Crystal  Symmetry  Case  Theory  Remark  Result  measured
AuSr2Te  R-3m  -  r²SCAN+rVV10  -  ωp (maximum over directions) 2.81 eV  -
InTl2KF6  I4/m  -  DFT-r2SCAN  -  splitting of the top two valence bands 0.12 eV  -
ordered Hf0.5Zr0.5O2  P2_1  -  r²SCAN+SOC  -  SOC-induced valence-band spin splitting 0.00 meV; spin-orbit-induced spin splitting in the conduction band 56 meV  -
BiMg2AsO6  Cmcm  -  PBEsol+D3(BJ)  doubtful: it includes the strain energy of another functional's geometry  formation energy per atom -1.89 eV/atom  -
MnS2  P2_1/m  -  DFT-HSE06  -  calculated bandgap in the monolayer limit 0.97 eV  -
Sc3As2Te  P6_3/mmc  -  DFT-r2SCAN  -  bulk resistivity times mean free path along the axis where the product is largest 584 ×10⁻¹⁶ Ω m²  -
rock-salt ZnO  Fm-3m  (210) surface, ending in half a plane of ZnO over ZnO, from the bulk band edges  DFT-r2SCAN  -  surface ionization potential (IP) 5.38 eV  ZnO (P63mc): surface ionisation energy = 7.82 eV (photoemission threshold)
AlRuMnV  P4mm  -  DFT-r2SCAN  -  lightness (L*) 79; redness (a*) 1; CIELAB b* 3; metric chroma C*ab 3  -